TlTbTe2 in R-3m by r2SCAN+rVV10 -> shortest Tb–Te distance 3.09 angstrom, shortest Tl–Te distance 3.43 angstrom
BiBrTe on MgAl2Se4 by r2SCAN+rVV10 -> interlayer binding energy 11.10 meV/Å^2, interlayer distance 3.695 angstrom, interfacial dipole step ΔV 0.069 eV
orthorhombic SrYPd₂In₄ in Amm2 by r2SCAN -> wavelength of the dip in reflectivity 390 nm, reflectance at the dip 51 %
monoclinic Li₃UPu₂S₆ in C2/m by HSE06 -> theoretical energy gap 0.46 eV
La2Pd9Al in Cmmm by r2SCAN -> absorption cross section per unit volume of a small sphere in water from 400 to 700 nm 16 μm²/μm³, absorption cross section per unit volume of a small sphere in water from 700 to 1350 nm 4.3 μm²/μm³
trigonal Pt₄TiSSe₉ in P3m1 by rVV10 -> arithmetic mean of the Voigt and Reuss shear moduli 26.51 GPa, E_Hill 67.24 GPa, elastic stiffness coefficient c11 141.3 GPa, elastic stiffness coefficient c12 47.88 GPa, elastic stiffness coefficient c13 29.53 GPa, elastic stiffness coefficient c33 38.31 GPa
MgCN₂(011̄2) on a NaLuS₂(0001) substrate by r2SCAN+rVV10 -> ideal work of separation 0.33 J/m², shortest film–substrate distance 2.35 angstrom, interface dipole barrier 0.70 eV
Sc3RuRh2Ga3 in P-62m, (10-10) surface, 12.6 Å film by PET-OMat-S (machine-learned potential) -> surface energy per unit area 1.49 J/m²
orthorhombic LaMgB₃O₇ in Cmme by r2SCAN -> distance to the convex hull 1 meV/atom, cohesive energy 6.69 eV atom⁻¹, crystal density 4.66 g/cm³
orthorhombic AgCrTiSe₄ in Ima2 by r2SCAN -> average Bader volume of Ag 22.5 Å^3, average Bader volume of Cr 11.1 Å^3, average Bader volume of Ti 10.0 Å^3, average Bader volume of Se 28.3 Å^3
tetragonal LaHfSbO₅ in P4̄ by the learned potential PET-MAD, at its own relaxed structure and not DFT's -> mean atomic volume of the MLFF-optimized structure 14.62 Å3/atom, formation energy ΔEf with structures relaxed and evaluated by a machine-learned interatomic potential -3.039 eV atom⁻¹, ΔE_MLIP vs. competing phases (all phases MLIP-relaxed) 57 meV/atom
Pt₂Ge₃(100)/hexagonal CdS(101̄0) stack by r2SCAN+rVV10 with HSE06 band edges (remark: this method failed a lab check: a barrier's change between two metals on one substrate) -> φBn 0.22 eV, φBp 1.98 eV
tetragonal La₂Ni₃MnGa₄ in P4̄m2 by PBEsol -> elastic stiffness coefficient c13 91.10 GPa, elastic stiffness coefficient c33 124.8 GPa, elastic stiffness coefficient c44 38.45 GPa, largest single-site spin moment (m_max) 2.690 Bohr magnetons, Poisson's ratio (Voigt–Reuss–Hill average) 0.375, longitudinal wave velocity of the polycrystalline aggregate 4.244 km s⁻¹
monoclinic Pd₂SnSi in P2₁/m by HSE06 -> theoretical energy gap 0.00 eV
monoclinic AlInSi₂S₆ in Cm, +2.4% uniaxial strain along [100] by HSE06+D3(BJ) (remark: without LO-TO splitting) -> ω_max(Γ) 597 cm-1
Co2Ni3Al3 in Amm2, at 5 GPa by BEEF-vdW -> theoretical energy gap 0.00 eV